Calculated properties

Q: What does r²SCAN+rVV10 give for monoclinic AgCl6Rb2Sb (space group No. 14)?
A: The density is 3.56 g/cm³, the energy above competing phases is 3 meV/atom and the cohesive energy is 3.08 eV/atom.

Q: What does DFT (r2SCAN) give for Hf (space group Fm-3m) (remark: doubtful: it includes the strain energy of another functional's geometry)?
A: The energy relative to the hcp structure is 83.19 meV/atom.

Task: estimate the r²SCAN+rVV10 result for Zn3Te2S (space group I-4m2).
Answer: net magnetic moment 0.00 μB per atom

Q: What does phonons alone in r²SCAN, at 300 K give for cubic IrLu2Ni (space group No. 225)?
A: The mean free path of electrons at 300 K in r2SCAN is 18.0 nm.

Task: estimate the PBEsol with the coupling to phonons result for tetragonal Nb2SnTa (space group No. 131).
Answer: Sommerfeld coefficient γ 27.86 mJ/(mol K²)

Q: What does PBEsol, for the best-conducting or the mean polarisation give for rhombohedral Se2YZr (space group No. 166) (wavelength: 633, thickness: 10)?
A: The energy of the lowest plasmon for the best-conducting or the mean polarisation is 18.17 eV.

Q: What does r²SCAN+rVV10 give for rhombohedral As2InRb3 (space group No. 166)?
A: The formation energy is -0.49 eV per atom.

Q: What does DFT (PBEsol) give for ZrRuAs (space group P-62m)?
A: The London penetration depth without defects is 102 nm, the coherence length without defects is 8 nm and the spread of the superconducting gap over the Fermi surface is 29 %.